Simulation summary

## L12 Fe$_3$Ga, +2% strain along [110], no Poisson relaxation
MACE-MPA-0 (machine-learned potential) results
elastic strain energy: 3.442 meV/atom
uniaxial tensile stress (negative in compression): 4.369 GPa

## Cu$_3$PSe$_4$ (110) grown on hexagonal GaN (10$\bar{1}$0)
r²SCAN+rVV10 results
work of separation per unit area: 0.825 J/m²
shortest interatomic distance across the interface: 1.90 angstrom
dipole potential step across the interface: 0.214 eV

## Y$_2$WO$_6$ (yttrium oxytungstate) (P2$_1$2$_1$2$_1$)
DFT (r2SCAN) results
theoretical lowest direct energy gap with spin–orbit effects: 3.83 eV

## TiTa2RhAl8 (Pmm2)
DFT-PBEsol results
formation energy from the elements: -0.4 eV/atom